{"compound": "LaSc2Ir9", "space_group": "No. 166", "system": "193Ir nuclear gamma resonance (NGR) spectrum", "method": "r²SCAN", "mean isomer shift against Ir metal [mm/s]": 0.94}
{"compound": "Fe2Ir3", "space_group": "No. 166", "system": "193Ir nuclear gamma resonance (NGR) spectrum", "method": "r²SCAN", "mean isomer shift against Ir metal [mm/s]": 0.43}
{"compound": "YZrIr2Ga4", "space_group": "No. 38", "system": "193Ir nuclear gamma resonance (NGR) spectrum", "method": "r²SCAN", "mean isomer shift against Ir metal [mm/s]": 0.40}
{"compound": "Sr2MgIr4Sb3", "space_group": "P-4m2", "system": "193Ir Mössbauer spectrum", "method": "r²SCAN", "mean isomer shift against Ir metal [mm/s]": -0.41}
{"compound": "V4Co2Ir3", "space_group": "No. 12", "system": "193Ir nuclear gamma resonance (NGR) spectrum", "method": "r²SCAN", "mean isomer shift against Ir metal [mm/s]": 1.63}
{"compound": "ScIrAl", "space_group": "No. 189", "system": "193Ir nuclear gamma resonance (NGR) spectrum", "method": "r²SCAN", "mean isomer shift against Ir metal [mm/s]": 1.96}
{"compound": "Ir3Cu2", "space_group": "No. 166", "system": "193Ir nuclear gamma resonance (NGR) spectrum", "method": "r²SCAN", "mean isomer shift against Ir metal [mm/s]": 0.25}
{"compound": "Sr2TaIr4Ge3", "space_group": "No. 115", "system": "193Ir nuclear gamma resonance (NGR) spectrum", "method": "r²SCAN", "mean isomer shift against Ir metal [mm/s]": 0.45}
{"compound": "La2MgIr4As3", "space_group": "No. 115", "system": "193Ir nuclear gamma resonance (NGR) spectrum", "method": "r²SCAN", "mean isomer shift against Ir metal [mm/s]": -0.31}
{"compound": "Ta3Ir4Ga", "space_group": "No. 47", "system": "193Ir nuclear gamma resonance (NGR) spectrum", "method": "r²SCAN", "mean isomer shift against Ir metal [mm/s]": 0.60}
{"compound": "Sc2Ir5GeB2", "space_group": "No. 127", "system": "193Ir nuclear gamma resonance (NGR) spectrum", "method": "r²SCAN", "mean isomer shift against Ir metal [mm/s]": -0.18}
{"compound": "Sr2Ir4ZnSb3", "space_group": "No. 115", "system": "193Ir nuclear gamma resonance (NGR) spectrum", "method": "r²SCAN", "mean isomer shift against Ir metal [mm/s]": -0.48}
{"compound": "Zr2Ir5Ga", "space_group": "No. 55", "system": "193Ir nuclear gamma resonance (NGR) spectrum", "method": "r²SCAN", "mean isomer shift against Ir metal [mm/s]": 0.29}